Calculated properties

Task: estimate the r2SCAN result for Sn3RuLa (space group Pm-3n).
Answer: formation energy -0.56 eV per atom